We ran HSE06 on uranium diantimonide [Pa-3, cubic] (remark: doubtful: it includes the strain energy of another functional's geometry) and found that its energy relative to the Pnma structure is 511.8 meV/atom.